{"formula": "BeHgS₂", "sg": "Pmc2₁", "xc": "LDA", "conventional cell volume [Å³]": 147.2, "number of atoms in the cell": 8, "volume per atom [Å³]": 18.40}
{"formula": "ordered In₀.₅Ga₀.₅B₂N₃", "sg": "Cm", "xc": "PET-OMat-S (machine-learned potential)", "unit cell volume [Å³]": 240.5, "number of atoms in the cell": 24}
{"formula": "MnGeP₂", "sg": "I4̄2d", "xc": "vdW-DF2", "volume of the conventional unit cell [Å³]": 353.3, "number of atoms in the cell": 16}
{"formula": "W₄CuAl₃", "sg": "P3m1", "xc": "r²SCAN", "volume of the conventional unit cell (Z = 1) [Å³]": 121.8}
{"formula": "CSiO4", "sg": "C2", "xc": "PBE", "volume of the unit cell (24 atoms) [Å³]": 264.1}
{"formula": "ordered SrZn₀.₇₅Hg₀.₂₅O₂", "sg": "R3̄m", "xc": "MACE-MPA-0+D3(BJ) (machine-learned potential)", "unit cell volume (hexagonal axes, 48 atoms) [Å³]": 928.9}
{"formula": "Li₂SrGeSe₄", "sg": "I4̄2m", "xc": "HSE06", "cell volume (Z = 2) [Å³]": 386.8}
{"formula": "NaLa₆FeI₁₂", "sg": "R3̄", "xc": "r²SCAN+rVV10", "cell volume (hexagonal axes) [Å³]": 2452, "number of formula units Z": 3}
{"formula": "Dy₂Ti₃Si₄", "sg": "P4₁2₁2", "xc": "r²SCAN", "conventional cell volume (36 atoms) [Å³]": 641.5}
{"formula": "ordered SrZr₀.₅Hf₀.₅O₃", "sg": "Amm2", "xc": "MACE-MPA-0 (machine-learned potential)", "unit cell volume (20 atoms) [Å³]": 291.1, "volume per atom [Å³]": 14.56}
{"formula": "In₂Al₈N₈SbAs", "sg": "P4̄", "xc": "PBEsol", "volume of the conventional unit cell [Å³]": 272.6, "number of atoms in the cell": 20, "volume per atom [Å³]": 13.63}
{"formula": "In₃AlGaSb₅", "sg": "Cm", "xc": "PBEsol", "volume of the conventional unit cell [Å³]": 643.6, "number of formula units Z": 2}
{"formula": "ordered Y₂Hf₀.₅Zr₀.₅P₃", "sg": "Cmmm", "xc": "vdW-DF2", "unit cell volume [Å³]": 537.0, "number of atoms in the cell": 24}
{"formula": "ZrCu", "sg": "Cm", "xc": "r²SCAN", "volume of the conventional unit cell (Z = 8) [Å³]": 277.8}
{"formula": "MgGeP₂", "sg": "R3̄m", "xc": "SevenNet-0 (machine-learned potential)", "unit cell volume (hexagonal axes, 12 atoms) [Å³]": 210.3}
{"formula": "Ni2Ge", "sg": "P63/mmc", "xc": "PBE", "unit cell volume [Å³]": 71.59, "number of atoms in the cell": 6}
{"formula": "K₂Zn₂O₃", "sg": "P2₁/c", "xc": "r²SCAN+rVV10", "unit-cell volume [Å³]": 204.3, "number of formula units Z": 2}
{"formula": "NaLaYAl₇C₇", "sg": "P3m1", "xc": "r²SCAN", "unit cell volume (Z = 1) [Å³]": 225.1}
{"formula": "WSBr", "sg": "F4̄3m", "xc": "r²SCAN+rVV10", "volume of the unit cell (48 atoms) [Å³]": 983.5}
{"formula": "Nb₂V₂CN₃", "sg": "Cmmm", "xc": "PBEsol", "cell volume V [Å³]": 155.7, "number of atoms in the cell": 16, "volume per atom [Å³]": 9.729}
{"formula": "V₂MoO₈", "sg": "Cmm2", "xc": "PET-OMAD-S (machine-learned potential)", "cell volume V [Å³]": 285.3, "number of atoms in the cell": 22}
{"formula": "ScNbS₄", "sg": "P2/c", "xc": "PET-MAD-S 1.6 (machine-learned potential)", "unit-cell volume (12 atoms) [Å³]": 242.3}
{"formula": "ordered In₀.₅Al₀.₅P₀.₅As₀.₅", "sg": "Pmm2", "xc": "LDA", "conventional cell volume [Å³]": 94.63, "number of atoms in the cell": 4}
{"formula": "WSiC₂", "sg": "R3m", "xc": "PBE", "conventional cell volume (hexagonal axes, 12 atoms) [Å³]": 141.1, "volume per atom [Å³]": 11.76}